First-principles data

Measurements on FeF3 (R-3c) find an ordered moment of 4.45 μB (rhombohedral, for Fe, neutron diffraction). Within WC, rhombohedral iron(III) fluoride [#167] is found to have a largest atomic spin magnetic moment of 3.822 Bohr magnetons.

Within r²SCAN, Pt5IrO8 [#115] is found to have a ΔE_f of -0.58 eV per atom.